compound, space group, system, functional, remark, result
La2CoCrO6, P21/c, at 600 K, r2SCAN+U, -, lattice thermal conductivity within one 100 nm grain (a) 2.5 W/(m K); lattice thermal conductivity within one 100 nm grain (b) 2.4 W/(m K); lattice thermal conductivity within one 100 nm grain (c) 2.2 W/(m K)
TlAlThS4, No. 11, -, r2SCAN + SOC, -, valence spin splitting 0.00 meV; valence spin splitting coefficient α 0.00 eV Å; conduction spin splitting 0.00 meV; conduction spin splitting coefficient α 0.00 eV Å
Rb4BeP2, No. 166, -, r2SCAN+rVV10, -, net moment 0.0 μB/atom
"Pna21 BiInO3(110) on Fd-3m Ge(100), fit 2", -, -, r2SCAN+rVV10, -, work of separation 1.46 J/m²; shortest distance across 1.80 Å; interface dipole -0.0234 eV
MgFeRh4Ga2, P4/mmm, -, r2SCAN, -, field gradient Vzz (Mg) -0.06 ×10²¹ V/m²; field gradient's asymmetry (Mg) 0.00; quadrupole coupling size (Mg) 0.286 MHz; highest NQR line (Mg) 0.086 MHz; field gradient Vzz (Fe) 0.78 ×10²¹ V/m²; field gradient's asymmetry (Fe) 0.00
Mg6Pd5Bi, No. 71, -, r2SCAN, -, unscreened plasma energy of free electrons 5.20 eV; least unscreened plasma energy over polarisations 4.90 eV; lowest plasmon 13.71 eV; plasmonic quality −ε1/ε2 at 633 nm 0.88; sunlight absorbed by an opaque piece 27 %; daylight through a 10 nm film 29 %
CaPbSn2S4, P2/m, -, r2SCAN+rVV10, -, energy above hull 76 meV/atom; cohesive energy 4.04 eV/atom; density 5.17 g/cm³; formation energy with spin-orbit coupling -0.941 eV/atom
Ba2(O2)F2, No. 14, -, HSE06, -, calculated band gap 5.1 eV
Zr5In4, No. 193, -, r2SCAN, -, log moment slope with log volume 5.89; hydrostatic bulk modulus 98.4 GPa
LiTa2H6, No. 12, -, r2SCAN, -, states at Fermi level with spin-orbit coupling 0.26 per eV per atom; cohesive energy with spin-orbit coupling 3.64 eV/atom
Ca9Sn3N2, P-3m1, at 300 K, r2SCAN, "metallic, and in good metals electrons carry most of the heat; the lattice part leaves out scattering by electrons, so may be too high", lattice thermal conductivity within one 100 nm grain (a) 2.4 W/(m K); lattice thermal conductivity within one 100 nm grain (b) 2.4 W/(m K); lattice thermal conductivity within one 100 nm grain (c) 2.1 W/(m K)
K2U3TaO12, No. 12, -, r2SCAN+U, -, net moment 0.0 μB/atom
Mo2V2S5Te3, Cm, "Se substituting for Te (site 3 of 3), 1 in 6", r2SCAN+D3(BJ), -, density of states within about 0.4 eV of the Fermi level 0.513 states/eV per atom
Co7Ge, No. 25, -, PBEsol, -, net moment 1.2 μB/atom
ordered Mg0.5Cd0.5Te, No. 122, -, r2SCAN+rVV10 and r2SCAN, -, mean longitudinal polar phonon 25 meV
Ti8FeNi3, P4/mmm, -, r2SCAN, -, elastic constant (C11) 266 GPa; elastic constant (C12) 90.6 GPa; elastic constant (C13) 119 GPa; elastic constant (C33) 204 GPa; elastic constant (C44) 75.7 GPa; elastic constant (C66) 59.6 GPa
Ba5Nb2O10, No. 36, -, r2SCAN, -, spontaneous polarisation 2.1 μC/cm²; switching barrier upper bound 13.4 meV/atom; polar well depth upper bound 13.4 meV/atom; ideal switching field upper bound 94.1 MV/cm; non-polar reference's energy above the crystal 13.4 meV/atom
Ag3BiSe4, I-42m, -, r2SCAN, -, resistivity at 300 K (a) 120 μΩ cm; resistivity at 300 K (c) 180 μΩ cm
ordered Ba0.25Ca0.75Ge2, No. 155, uniaxial strain ε = -1.5% along [0001], PET-MAD-S 1.6 (machine-learned potential), -, lowest optical phonon at the zone centre (negative if imaginary) -51.43 cm⁻¹
BeSnN2, No. 33, for T = 600 K, r2SCAN, -, lattice thermal conductivity 8.0 W/(m K); isotopically pure lattice thermal conductivity 8.3 W/(m K); lattice thermal conductivity in 100 nm grains 5.2 W/(m K); lattice thermal diffusivity 2.4 mm²/s; isochoric heat capacity 3.35 MJ/(m³ K); heat capacity weighted anharmonic linewidth percent of frequency 1.5
NiC6N2H4Br2, Pmc21, -, r2SCAN+rVV10 shifted to the HSE06 gap, -, refractive index at long wavelengths 1.91; electronic permittivity 3.66; refractive index at 589 nm 1.99; birefringence at long wavelengths 0.273; birefringence at 589 nm 0.310; Abbe number 14
Ba4Os6O18Cl, No. 197, -, r2SCAN, -, bulk modulus 128 GPa
MnPd2Pt9, No. 123, -, r2SCAN, -, volume 15 Å³/atom
Ti4AlC3, No. 194, -, r2SCAN with the coupling to phonons, -, "Sommerfeld coefficient γ in r2SCAN, with any correction for spin-orbit coupling 4.74 mJ/(mol K²)"
BeZnSnGeP4, No. 39, -, HSEsol, doubtful: it includes the strain energy of another functional's geometry, energy relative to the I-4 order 33.66 meV/atom
C10H8Br2Cl2CuN2, No. 14, -, r2SCAN+rVV10 shifted to the HSE06 gap, -, refractive index at long wavelengths 1.78; electronic permittivity 3.18; refractive index at 589 nm 1.82; birefringence at long wavelengths 0.171; birefringence at 589 nm 0.180; Abbe number 27
Sr3Ag4Si4, No. 71, -, r2SCAN, "metallic, and in good metals electrons carry most of the heat", bulk over shear modulus 1.96; longitudinal sound speed 4.48 km/s; transverse sound speed 2.47 km/s; mean sound speed 2.75 km/s; Debye temperature 289 K; minimum lattice thermal conductivity 0.65 W/(m K)
Ni5Ga2Sn, No. 139, -, r2SCAN, -, absorption of a small sphere in water (400 to 700 nm) 24 μm²/μm³; absorption of a small sphere in water (700 to 1350 nm) 4.7 μm²/μm³
Y2Au3Al4Ge, No. 115, -, r2SCAN, -, states at the Fermi level per eV per atom of its element (Y 4d) 0.64; states at the Fermi level per eV per atom of its element (Au 5d) 0.072; states at the Fermi level per eV per atom of its element (Al 3p) 0.25; states at the Fermi level per eV per atom of its element (Ge 4s) 0.083; states at the Fermi level per eV per atom of its element (Ge 4p) 0.20
SrPtWO6, No. 149, for T = 300 K, r2SCAN, -, median speed (heat carriers along the best direction) 1.9 km/s; median lifetime (heat carriers along the best direction) 9.1 ps
Zr3Ir2PdZnGa2, No. 38, -, r2SCAN, -, unscreened plasma energy of free electrons 3.39 eV; least unscreened plasma energy over polarisations 2.18 eV; lowest plasmon 15.84 eV; sunlight absorbed by an opaque piece 45 %; daylight through a 10 nm film 18 %; width of hyperbolic range 0.00 eV
Rb2O2H2SeCl4, No. 36, holes, r2SCAN + SOC, -, Seebeck coefficient at 900 K (doping 1e+18 per cm³) 748 μV/K; Seebeck coefficient at 900 K (doping 1e+19 per cm³) 549 μV/K; Seebeck coefficient at 900 K (doping 1e+20 per cm³) 351 μV/K; Seebeck coefficient at 900 K (doping 1e+21 per cm³) 156 μV/K